When AgIrCuAl3 (space group P2/m, monoclinic) is calculated with SevenNet-0 (machine-learned potential), the conventional cell volume (Z = 1) is 104.6 Å³.
We ran r2SCAN+rVV10 on TiSnWO7 (space group P-1, triclinic) and found that its unit-cell volume is 228.2 Å³, its number of formula units Z is 2 and its volume per atom is 11.41 Å³.
When Ti2N2O (space group C2/m) is calculated with CHGNet 0.3.0 (machine-learned potential), the unit-cell volume (30 atoms) is 301.1 Å³.
When Ti3Rh4Sn (space group Pmma, orthorhombic) is calculated with r2SCAN, the unit-cell volume (Z = 2) is 243.5 Å³.
When Cr2VO6 (space group Cm, monoclinic) is calculated with r2SCAN+U, the unit cell volume (36 atoms) is 349.2 Å³.
We ran SevenNet-0 (machine-learned potential) on HfWN2 (space group P-6m2, hexagonal) and found that its unit cell volume (4 atoms) is 41.33 Å³ and its volume per atom is 10.33 Å³.
When NiPd (space group R-3m) is calculated with r2SCAN, the unit cell volume (hexagonal axes, Z = 9) is 235.6 Å³.
When NiPdTe3 (space group Pm, monoclinic) is calculated with r2SCAN, the unit-cell volume is 118.2 Å³ and the number of atoms in the cell is 5.
We ran HSE06 on HfTi2Ru3 (space group P4/mmm, tetragonal) and found that its volume of the unit cell (6 atoms) is 90.79 Å³ and its volume per atom is 15.13 Å³.
We ran r2SCAN on La3Cu3Sb4 (space group I-43d) and found that its conventional cell volume (40 atoms) is 967.2 Å³.
When Co3B (space group Pnma, orthorhombic) is calculated with PBEsol, the unit cell volume is 144.2 Å³, the number of atoms in the cell is 16 and the volume per atom is 9.015 Å³.
When Na3NpV2Se6 (space group C2/m, monoclinic) is calculated with r2SCAN, the unit cell volume is 546.7 Å³ and the number of atoms in the cell is 24.
When Pt3Ge (space group I4/mcm, tetragonal) is calculated with HSE12s, the volume of the conventional unit cell (Z = 4) is 240.7 Å³.
We ran r2SCAN on Ti3Os2Ir2Si (space group Pn-3m) and found that its cell volume (Z = 2) is 227.2 Å³ and its volume per atom is 14.20 Å³.
We ran r2SCAN+U+rVV10 on β-V2O5 and found that its conventional cell volume is 156.0 Å³ and its number of atoms in the cell is 14.
When In2AlSb3 (space group P3m1) is calculated with PET-MAD-S 1.6+D3(BJ) (machine-learned potential), the cell volume V is 195.2 Å³, the number of formula units Z is 1 and the volume per atom is 32.54 Å³.
When BaSbO3 (space group P-1, triclinic) is calculated with SevenNet-l3i5 (machine-learned potential), the unit cell volume is 157.7 Å³, the number of formula units Z is 2 and the volume per atom is 15.77 Å³.
We ran PET-MAD-S 1.6 (machine-learned potential) on BaAg2GeS2Te2 (space group C2, monoclinic) and found that its unit cell volume is 454.6 Å³ and its number of formula units Z is 2.
We ran PBE+U on KMnP3O9 (space group P-6c2, hexagonal) and found that its unit cell volume (28 atoms) is 406.6 Å³.
When BiInO2Te (space group I4mm) is calculated with SevenNet-l3i5 (machine-learned potential), the unit cell volume (10 atoms) is 195.3 Å³.
When NbReS2Te2 (space group Imm2, orthorhombic) is calculated with PET-MAD-S 1.6 (machine-learned potential), the volume of the conventional unit cell (Z = 4) is 556.0 Å³ and the volume per atom is 23.17 Å³.
When LiScO2 (space group R-3m, rhombohedral) is calculated with SevenNet-l3i5 (machine-learned potential), the conventional cell volume (hexagonal axes, 12 atoms) is 125.2 Å³.
We ran vdW-DF3-opt2 on TaTiMoRh (space group P4mm, tetragonal) and found that its volume of the conventional unit cell (Z = 1) is 62.57 Å³.
When Al2STe2 (space group Imm2, orthorhombic) is calculated with r2SCAN, the volume of the unit cell (10 atoms) is 296.6 Å³.
When Sc2O3 (space group C2/m, monoclinic) is calculated with MACE-MPA-0 (machine-learned potential), the volume of the unit cell (20 atoms) is 247.3 Å³.
When InCuAsO4 (space group I-4) is calculated with r2SCAN, the unit cell volume is 197.6 Å³ and the number of formula units Z is 2.
When RhBi2 (space group P21/c) is calculated with PBE, the unit cell volume (12 atoms) is 313.5 Å³ and the volume per atom is 26.12 Å³.
We ran PET-OMAD-S (machine-learned potential) on HfNbZnIn (space group P4mm, tetragonal) and found that its unit cell volume (Z = 1) is 72.58 Å³ and its volume per atom is 18.14 Å³.
We ran MS2 on Zr3Si5C8 (space group P-4, tetragonal) and found that its unit-cell volume (16 atoms) is 197.8 Å³.
When Ba4Sb4Se11 (space group Pnnm, orthorhombic) is calculated with r2SCAN+rVV10, the unit cell volume is 2302 Å³ and the number of atoms in the cell is 76.
We ran r2SCAN on Na5BiO4 (space group Cm, monoclinic) and found that its cell volume (20 atoms) is 324.8 Å³ and its volume per atom is 16.24 Å³.
When MoIr5 (space group Cmmm, orthorhombic) is calculated with HSE06, the unit-cell volume (Z = 2) is 169.8 Å³.